Calculated properties

crystal & space group & method & worst-axis resistivity scaling figure of merit ρ0 × λ [×10⁻¹⁶ Ω m²] \\
\hline
ScTi2Ir9 & P4/mmm & r2SCAN & 10.4 \\